Calculated properties

PET-OMAD-S (machine-learned potential) gives delafossite CuGaO2 (R-3m) (at 15 GPa) a shear modulus (VRH average) of 50.29 GPa, a Young's modulus E in the Hill approximation of 140.6 GPa, an elastic tensor component C11 of 310.3 GPa, an elastic tensor component C12 of 140.0 GPa, an elastic tensor component C13 of 159.4 GPa and an elastic tensor component C33 of 636.3 GPa.